DFT results

Crystal & Symmetry & Functional & Result \\
\hline
TaCoIr2 & P4/mmm & DFT-r2SCAN & magnitude of CQ(Co) 32.6 MHz; position of the highest-frequency peak in the cobalt NQR spectrum 6.98 MHz \\
La4NiIn & P21/m, no. 11 & DFT-r2SCAN & magnitude of CQ(In) 42.6 MHz; position of the highest-frequency peak in the indium NQR spectrum 6.91 MHz \\
TaMnAl & Imma & DFT-r2SCAN & magnitude of CQ(Mn) 15.7 MHz; position of the highest-frequency peak in the manganese NQR spectrum 4.67 MHz; Vzz(Al) -1.30 ×10²¹ V/m²; asymmetry parameter η of the Al EFG tensor 0.73; magnitude of CQ(Al) 4.60 MHz; position of the highest-frequency peak in the aluminum NQR spectrum 1.27 MHz \\
NiCu6Ga & I4/mmm, no. 139 & DFT-r2SCAN & magnitude of CQ(Ga) 9.02 MHz; position of the highest-frequency peak in the gallium NQR spectrum 4.51 MHz \\
ScAuIn & P63/mmc, no. 194 & DFT-r2SCAN & magnitude of CQ(In) 66.6 MHz; position of the highest-frequency peak in the indium NQR spectrum 11.1 MHz \\
Ca2NbMoO6 & C2/m & r²SCAN+U & magnitude of CQ(Nb) 10.8 MHz; position of the highest-frequency peak in the niobium NQR spectrum 1.79 MHz; Vzz(Mo) -2.04 ×10²¹ V/m²; asymmetry parameter η of the Mo EFG tensor 0.51; magnitude of CQ(Mo) 1.08 MHz; position of the highest-frequency peak in the molybdenum NQR spectrum 0.311 MHz \\
RbIn2CrBr6 & P21/c, no. 14 & r²SCAN+U+rVV10 & magnitude of CQ(In) 37.3 MHz; position of the highest-frequency peak in the indium NQR spectrum 6.20 MHz; Vzz(Cr) 0.84 ×10²¹ V/m²; asymmetry parameter η of the Cr EFG tensor 0.65; magnitude of CQ(Cr) 3.04 MHz; position of the highest-frequency peak in the chromium NQR spectrum 1.62 MHz \\
Sr2Cu(OH)6 & P21/c & r²SCAN+U & magnitude of CQ(Cu) 67.4 MHz; position of the highest-frequency peak in the copper NQR spectrum 33.7 MHz \\